First-principles data

Calculations on P-4m2 InGaAs2(001) [zincblende (100)] on I-42d MgGeP2(001) with r2SCAN+rVV10 yield a minimum atom–atom separation across the interface of 2.38 Å.
Calculations on tetragonal MoSi₂(001)/cubic RbCl(100) with r2SCAN+rVV10 yield a closest atomic contact across the interface of 3.86 Å and an interface dipole potential step ΔV of 0.47 eV.
Calculations on SiO₂(100) (I-42d)/cubic HfO₂(110) with r2SCAN+rVV10 yield a closest atomic contact across the interface of 1.62 Å.
With r2SCAN+rVV10, we obtain for orthorhombic Hf₃AlN(010)/trigonal Si₃N₄(10-10) a closest atomic contact across the interface of 2.14 Å and an interface dipole potential step ΔV of -1.77 eV.